Simulation summary

HfZrO4 [Pc], Ga on Hf's site next to Sr on Hf's site, an ordered alloy by r²SCAN => pair binding energy (Ga_Hf^1- + Sr_Hf^2- → (Ga_Hf-Sr_Hf)^3-, > 0 is attractive) 0.08 eV
K3PuO4 [Cmmm] by r²SCAN => VB1–VB2 splitting in the spin channel of the VBM 0.00 eV
W [Pm-3n], +0.75% biaxial strain parallel to (001) by HSE => density of states N(E) averaged over approximately EF ± 0.2 eV 0.262 states/eV per atom, energy difference ΔE with respect to the unstrained lattice 3.981 meV per atom, avg. in-plane stress (+ = tension) 5.273 GPa
Mg-Pt-Zn compound MgPtZn [Amm2] by GGA-PBEsol (remark: without LO-TO splitting) => highest optical phonon frequency at Γ 316 cm^-1